Simulation summary

[GGA-PBEsol] PdAu3In3Sn3 (P3m1): volume of the unit cell (10 atoms) = 225.2 Å³
[PET-OMat-S (machine-learned potential)] CoFe4 (#12): cell volume = 103.5 Å³, number of atoms in the cell = 10
[rev-vdW-DF2] δ-TiH2: cell volume = 85.51 Å³, number of formula units Z = 4, volume per atom = 7.126 Å³
[r²SCAN] LuCd4O(BO3)3 (#8): volume of the conventional unit cell = 422.6 Å³, number of atoms in the cell = 36, volume per atom = 11.74 Å³
[GGA-PBEsol] KFeHf2O6 (Amm2) (remark: not the ground state): cell volume V (Z = 2) = 271.3 Å³
[GGA-PBE] AuZnAl (#216): unit cell volume (12 atoms) = 224.5 Å³
[N12] Sr3AlO (Pm-3m): conventional cell volume (Z = 1) = 131.8 Å³, volume per atom = 26.35 Å³
[PET-OMat-S (machine-learned potential)] 4H-Ge: conventional cell volume = 191.8 Å³, number of atoms in the cell = 8, volume per atom = 23.97 Å³